compound, symmetry, system, functional, remark, result, expt.
Na6AsPS8, Pm, +2% uniaxial strain along [001], r2SCAN+rVV10, -, calculated band gap Eg 2.52 eV, -
PtSi3P2, P1, "N incorporated on the P sublattice, site 1a at 0.94 0.56 0.6, in the growth that favours it most", r2SCAN with HSE06 band edges, -, charge-state 0 formation energy (EF at the VB maximum) 1.55 eV, -
Bi2O5S, P1, electrons, r2SCAN + SOC, -, 900 K Seebeck coefficient when doped to 1e+18 carriers per cubic centimeter -643 uV/K; 900 K Seebeck coefficient when doped to 1e+19 carriers per cubic centimeter -445 uV/K; 900 K Seebeck coefficient when doped to 1e+20 carriers per cubic centimeter -256 uV/K; 900 K Seebeck coefficient when doped to 1e+21 carriers per cubic centimeter -108 uV/K, -
C20H28S4, P-1, -, r2SCAN+rVV10 shifted to the HSE06 gap, -, n(0) 1.81; high-frequency relative permittivity 3.29; refractive index at 589 nm 1.90; long-wavelength Δn 0.293; birefringence at 589 nm 0.372; direct optical absorption onset E_onset at 1 μm⁻¹ 2.27 eV, -
FeMn3(010) surface, Pmmm, -, r2SCAN+rVV10, -, surface energy σ 2.13 J m-2, -
CrAgO2, P2/c, -, r2SCAN+U, without LO-TO splitting, highest Γ-point phonon frequency 640 cm-1, -
Zn2K4Cs2O5, C2/m, -, r²SCAN, -, E(VB) − E(VB−1) 0.10 eV, -
4H-GaN, -, -, HSE06, -, calculated direct gap Eg^dir 3.10 eV; calculated electronic band gap Eg with SOC included 3.09 eV; theoretical density 6.11 g/cm^3; energy relative to competing phases -550 meV/atom, "GaN (wurtzite, P63mc): band gap 3.4 eV (at Γ), band gap 3.42 eV, density 6.1 g/cm³ (300 K)"